Simulation summary

DFT (r2SCAN) gives Bi2Pb2O7 (Fd-3m) a unit-cell volume (88 atoms) of 1300 Å³ and a volume per atom of 14.78 Å³.